First-principles data

Calculations on hafnium silicon strontium oxide glass (Hf$_{0.57}$Si$_{0.35}$Sr$_{0.08}$O$_{1.92}$) with r²SCAN+rVV10 (remark: a learned potential made the glass; this method failed its lab check; its conductivities tend to be low) yield a thermal conductivity (Allen-Feldman, 300 K) of 0.648 W m⁻¹ K⁻¹ and a thermal diffusivity (300 K) of 0.292 mm²/s.